Compound	Symmetry	Functional	Remark	Result
MgHg5Se5Te	#25	PET-OMAD-S (machine-learned potential)	-	unit cell volume 352.8 Å³; number of atoms in the cell 12
CaPuIrO6	P-31c	DFT (r2SCAN)	-	unit cell volume 248.0 Å³; number of atoms in the cell 18; volume per atom 13.78 Å³
CdHg2Se3	P3m1	MACE-MPA-0 (machine-learned potential)	-	unit cell volume (Z = 1) 185.1 Å³
zinc-blende CdO	-	WC	-	unit cell volume (8 atoms) 130.5 Å³
WGeSi2O8	#12	DFT-PBEsol	-	unit cell volume 221.0 Å³; number of atoms in the cell 24
KRbO2	#15	DFT-PBEsol	-	unit cell volume 321.2 Å³; number of formula units Z 4; volume per atom 20.08 Å³
SOD-MgO	-	SevenNet-0 (machine-learned potential)	-	unit cell volume (12 atoms) 180.0 Å³
Al2ZnCuGeAs3Se2	#21	DFT (r2SCAN)	-	unit cell volume (40 atoms) 889.2 Å³; volume per atom 22.23 Å³
MoRuHfN3	#107	MACE-MPA-0 (machine-learned potential)	doubtful: it relaxed to a cell whose proportions differ from the given one's by over 8%	unit cell volume (12 atoms) 128.8 Å³; volume per atom 10.73 Å³
ordered Mg0.5Zn0.5S0.5Se0.5	#25	hybrid DFT (HSE06)	-	unit cell volume (4 atoms) 91.67 Å³
In4Si	#2	HISS	-	unit cell volume 248.9 Å³; number of formula units Z 2
InSi	#63	optB86b-vdW	-	unit cell volume (Z = 4) 178.3 Å³; volume per atom 22.29 Å³
GaAl3Ir4	#229	PET-OMAD-S (machine-learned potential)	-	unit cell volume 215.2 Å³; number of formula units Z 2; volume per atom 13.45 Å³
NaC2H	#57	r²SCAN+rVV10	-	unit cell volume 188.0 Å³; number of formula units Z 4
Pd2Ge	#139	DFT (r2SCAN)	-	unit cell volume 98.64 Å³; number of formula units Z 2; volume per atom 16.44 Å³
CaCdO2	R-3m	r²SCAN+rVV10	-	unit cell volume (hexagonal axes, Z = 3) 158.2 Å³
HfAl2BaO6	#11	MACE-MPA-0 (machine-learned potential)	-	unit cell volume 285.3 Å³; number of atoms in the cell 20
Rh2CuTe4	#227	MACE-MPA-0 (machine-learned potential)	-	unit cell volume (Z = 8) 1355 Å³
Sn3Pd2Sr2	#12	DFT (r2SCAN)	-	unit cell volume (Z = 2) 354.6 Å³
NaLi2BiCl6	R3	PET-OMat-S (machine-learned potential)	-	unit cell volume (hexagonal axes) 734.8 Å³; number of formula units Z 3; volume per atom 24.49 Å³
VS2I2	#2	r²SCAN+D4	-	unit cell volume (10 atoms) 281.3 Å³
CrAs2	#194	MS2	-	unit cell volume (Z = 2) 100.1 Å³; volume per atom 16.69 Å³
HfNiGe	P63mc	hybrid DFT (HSE06)	-	unit cell volume (6 atoms) 93.09 Å³
Y7TiGeW7O32	#1	r²SCAN+U	-	unit cell volume 600.5 Å³; number of formula units Z 1
FeCrLa2B8	#38	DFT (r2SCAN)	-	unit cell volume 259.5 Å³; number of formula units Z 2
InN	P63/mmc	DFT-PBEsol	-	unit cell volume (Z = 2) 51.67 Å³
Ca2AgAuAs2	P-6m2	MACE-MPA-0 (machine-learned potential)	-	unit cell volume 136.2 Å³; number of formula units Z 1
WNi2	Immm	revTPSS	-	unit cell volume 71.76 Å³; number of formula units Z 2
SrAu3Zn2	P6/mmm	optB88-vdW	-	unit cell volume 122.6 Å³; number of atoms in the cell 6; volume per atom 20.44 Å³
Ag2RbH2F	#139	rSCAN	-	unit cell volume (Z = 2) 201.2 Å³; volume per atom 16.77 Å³
Sn4Au	#88	DFT-PBEsol	-	unit cell volume 504.8 Å³; number of formula units Z 4
Mn2YSi2	#139	PET-OMat-S (machine-learned potential)	-	unit cell volume (Z = 2) 156.4 Å³